First-principles data

Task: estimate the r2SCAN+rVV10 result for MnCuBaTe3 (Cmcm, No. 63).
Answer: Ba 5d PDOS at E_F (states/eV/Ba atom) 0.15, Cu 3d PDOS at E_F (states/eV/Cu atom) 0.31, Mn 3d PDOS at E_F (states/eV/Mn atom) 0.26, Te 5s PDOS at E_F (states/eV/Te atom) 0.011 and Te 5p PDOS at E_F (states/eV/Te atom) 0.68

Task: estimate the r2SCAN meta-GGA result for AlTi3C (Cmcm, No. 63).
Answer: Ti 3d PDOS at E_F (states/eV/Ti atom) 0.96, Al 3p PDOS at E_F (states/eV/Al atom) 0.17 and C 2p PDOS at E_F (states/eV/C atom) 0.054

Q: What does r2SCAN meta-GGA give for FeMnTiSi (F-43m, No. 216)?
A: The Ti 3d PDOS at E_F (states/eV/Ti atom) is 0.12, the Mn 3d PDOS at E_F (states/eV/Mn atom) is 1.62, the Fe 3d PDOS at E_F (states/eV/Fe atom) is 0.91 and the Si 3p PDOS at E_F (states/eV/Si atom) is 0.057.

Q: What does r2SCAN meta-GGA give for Ag4Pt7 (C2/m, No. 12)?
A: The Pt 5d PDOS at E_F (states/eV/Pt atom) is 0.99 and the Ag 4d PDOS at E_F (states/eV/Ag atom) is 0.064.

Q: What does r2SCAN meta-GGA give for Sn2Ag2Ca (C2/m, No. 12)?
A: The Ca 3d PDOS at E_F (states/eV/Ca atom) is 0.27, the Ag 4d PDOS at E_F (states/eV/Ag atom) is 0.077, the Sn 5s PDOS at E_F (states/eV/Sn atom) is 0.040 and the Sn 5p PDOS at E_F (states/eV/Sn atom) is 0.52.

Q: What does r2SCAN meta-GGA give for BiSc4As2 (Cmcm, No. 63)?
A: The Sc 3d PDOS at E_F (states/eV/Sc atom) is 0.91, the Bi 6s PDOS at E_F (states/eV/Bi atom) is 0.003, the Bi 6p PDOS at E_F (states/eV/Bi atom) is 0.091, the As 4s PDOS at E_F (states/eV/As atom) is 0.004 and the As 4p PDOS at E_F (states/eV/As atom) is 0.058.

Q: What does r2SCAN meta-GGA give for InAgPdTi (F-43m, No. 216)?
A: The Ti 3d PDOS at E_F (states/eV/Ti atom) is 1.37, the Pd 4d PDOS at E_F (states/eV/Pd atom) is 0.18, the Ag 4d PDOS at E_F (states/eV/Ag atom) is 0.086, the In 5s PDOS at E_F (states/eV/In atom) is 0.015 and the In 5p PDOS at E_F (states/eV/In atom) is 0.24.

Q: What does r2SCAN meta-GGA give for Pt8Ni2Fe (C2/m, No. 12)?
A: The Fe 3d PDOS at E_F (states/eV/Fe atom) is 0.55, the Ni 3d PDOS at E_F (states/eV/Ni atom) is 1.27 and the Pt 5d PDOS at E_F (states/eV/Pt atom) is 0.68.

Q: What does r2SCAN meta-GGA give for AlHf4N2 (Cmcm, No. 63)?
A: The Hf 5d PDOS at E_F (states/eV/Hf atom) is 0.50, the Al 3p PDOS at E_F (states/eV/Al atom) is 0.13 and the N 2p PDOS at E_F (states/eV/N atom) is 0.071.

Task: estimate the r2SCAN meta-GGA result for IrSc3Ge2 (Pnma, No. 62).
Answer: Sc 3d PDOS at E_F (states/eV/Sc atom) 0.45, Ir 5d PDOS at E_F (states/eV/Ir atom) 0.25, Ge 4s PDOS at E_F (states/eV/Ge atom) 0.006 and Ge 4p PDOS at E_F (states/eV/Ge atom) 0.19

Q: What does r2SCAN+rVV10 give for Bi2AuBa4 (R-3m, No. 166)?
A: The Ba 5d PDOS at E_F (states/eV/Ba atom) is 0.89, the Au 5d PDOS at E_F (states/eV/Au atom) is 0.014, the Bi 6s PDOS at E_F (states/eV/Bi atom) is 0.084 and the Bi 6p PDOS at E_F (states/eV/Bi atom) is 0.077.

Q: What does r2SCAN+rVV10 give for Ca2YScTe4 (P2/m)?
A: The Ca 3d PDOS at E_F (states/eV/Ca atom) is 0.29, the Y 4d PDOS at E_F (states/eV/Y atom) is 0.99, the Sc 3d PDOS at E_F (states/eV/Sc atom) is 1.77, the Te 5s PDOS at E_F (states/eV/Te atom) is 0.004 and the Te 5p PDOS at E_F (states/eV/Te atom) is 0.059.

Task: estimate the r2SCAN meta-GGA result for Al7Au3Gd (R-3c, No. 167).
Answer: Gd 5d PDOS at E_F (states/eV/Gd atom) 0.29, Gd 4f PDOS at E_F (states/eV/Gd atom) 0.029, Au 5d PDOS at E_F (states/eV/Au atom) 0.036 and Al 3p PDOS at E_F (states/eV/Al atom) 0.15

Q: What does r2SCAN+rVV10 give for Bi4In15Sb (P4/mmm, No. 123)?
A: The In 5s PDOS at E_F (states/eV/In atom) is 0.16, the In 5p PDOS at E_F (states/eV/In atom) is 0.24, the Bi 6s PDOS at E_F (states/eV/Bi atom) is 0.039, the Bi 6p PDOS at E_F (states/eV/Bi atom) is 0.62, the Sb 5s PDOS at E_F (states/eV/Sb atom) is 0.049 and the Sb 5p PDOS at E_F (states/eV/Sb atom) is 0.60.

Task: estimate the r2SCAN meta-GGA result for Fe2CoGe (F-43m).
Answer: Fe 3d PDOS at E_F (states/eV/Fe atom) 0.67, Co 3d PDOS at E_F (states/eV/Co atom) 0.95, Ge 4s PDOS at E_F (states/eV/Ge atom) 0.028 and Ge 4p PDOS at E_F (states/eV/Ge atom) 0.21

Task: estimate the r2SCAN+rVV10 result for Sn2PbPo3 (Immm, No. 71).
Answer: Pb 6s PDOS at E_F (states/eV/Pb atom) 0.001, Pb 6p PDOS at E_F (states/eV/Pb atom) 0.008, Sn 5s PDOS at E_F (states/eV/Sn atom) 0.003, Sn 5p PDOS at E_F (states/eV/Sn atom) 0.008 and Po 6p PDOS at E_F (states/eV/Po atom) 0.006

Task: estimate the r2SCAN meta-GGA result for SrRu2Zn2B (P4/mmm).
Answer: Sr 4d PDOS at E_F (states/eV/Sr atom) 0.31, Ru 4d PDOS at E_F (states/eV/Ru atom) 1.39, Zn 3d PDOS at E_F (states/eV/Zn atom) 0.022 and B 2p PDOS at E_F (states/eV/B atom) 0.14

Q: What does r2SCAN meta-GGA give for AuCu4Y5 (P4/mmm, No. 123)?
A: The Y 4d PDOS at E_F (states/eV/Y atom) is 0.68, the Cu 3d PDOS at E_F (states/eV/Cu atom) is 0.092 and the Au 5d PDOS at E_F (states/eV/Au atom) is 0.071.

Q: What does r2SCAN meta-GGA give for VCr3Al (Cm)?
A: The V 3d PDOS at E_F (states/eV/V atom) is 0.88, the Cr 3d PDOS at E_F (states/eV/Cr atom) is 0.53 and the Al 3p PDOS at E_F (states/eV/Al atom) is 0.26.

Task: estimate the r2SCAN meta-GGA result for BiAu10Ca (Pmmm, No. 47).
Answer: Ca 3d PDOS at E_F (states/eV/Ca atom) 0.23, Au 5d PDOS at E_F (states/eV/Au atom) 0.089, Bi 6s PDOS at E_F (states/eV/Bi atom) 0.009 and Bi 6p PDOS at E_F (states/eV/Bi atom) 1.32

Q: What does r2SCAN meta-GGA give for Al3Fe3Cr2 (Immm, No. 71)?
A: The Cr 3d PDOS at E_F (states/eV/Cr atom) is 0.46, the Fe 3d PDOS at E_F (states/eV/Fe atom) is 0.91 and the Al 3p PDOS at E_F (states/eV/Al atom) is 0.096.

Task: estimate the r2SCAN meta-GGA result for Pd2Pt9In (P4/mmm).
Answer: Pd 4d PDOS at E_F (states/eV/Pd atom) 1.62, Pt 5d PDOS at E_F (states/eV/Pt atom) 1.35, In 5s PDOS at E_F (states/eV/In atom) 0.082 and In 5p PDOS at E_F (states/eV/In atom) 0.10

Q: What does r2SCAN meta-GGA give for ZrCaAs2 (R3m, No. 160)?
A: The Ca 3d PDOS at E_F (states/eV/Ca atom) is 0.10, the Zr 4d PDOS at E_F (states/eV/Zr atom) is 0.24, the As 4s PDOS at E_F (states/eV/As atom) is 0.001 and the As 4p PDOS at E_F (states/eV/As atom) is 0.15.

Q: What does r2SCAN meta-GGA give for Nb5VIr2 (P-4m2)?
A: The Nb 4d PDOS at E_F (states/eV/Nb atom) is 0.50, the V 3d PDOS at E_F (states/eV/V atom) is 0.95 and the Ir 5d PDOS at E_F (states/eV/Ir atom) is 0.30.